Mo2RhAl9 [P312]
functional: PET-MAD-S 1.6 (machine-learned potential)
conventional cell volume (Z = 1): 179.7 Å³
volume per atom: 14.97 Å³

Au₂RuTe₃ [Cm, monoclinic]
functional: r2SCAN+rVV10
conventional cell volume (Z = 26): 3530 Å³

Cu3Ti-type Cu₃Sn
functional: r2SCAN
conventional cell volume (8 atoms): 112.5 Å³
volume per atom: 14.07 Å³

SrRuIrSi2 [I-4m2]
functional: PBEsol
conventional cell volume: 175.7 Å³
number of formula units Z: 2
volume per atom: 17.57 Å³